1. Cu3Mg(OH)6Cl2 (P-3m1): r2SCAN+rVV10 local spin moment on Cu 0.70 μB
2. MgZnSn (F-43m): DFT-r2SCAN ρ(300 K) 14.6 μΩ-cm
3. Ba2InGa3Ge4 (P-4m2): DFT-r2SCAN spectral position of the reflectivity minimum 580 nm, reflectance at the local minimum of the reflection spectrum 54 %
4. Cs4In3PuBr12 (Im-3m): r2SCAN+rVV10 density of states at the Fermi energy including spin-orbit interaction 0.07 per eV per atom
5. Mg2SnSiN4 (Pc), (230) face: r2SCAN+rVV10 (remark: may be polar) surface energy γ 2.26 J/m²
6. C10H12Br2O4 (P21/c): r2SCAN+rVV10 density of states effective mass for electrons 4.7 m0, conduction band effective density of states Nc at 300 K 2.6e+20 cm^-3, energy of the next conduction band above the lowest one 0.25 eV, hole eff. mass 20 m0, valence band DOS mass 14 m0, hole effective density of states (Nv) at 300 K 1.3e+21 cm^-3
7. Nb4MoSn2Si (I4/mcm): DFT-r2SCAN imaginary part of the dielectric constant due to interband transitions at 3 eV 14, imaginary part of the dielectric constant due to interband transitions at 5 eV 9.4
8. Li2CdNiF6 (R3): r2SCAN+U total magnetic moment per atom 0.20 μB/atom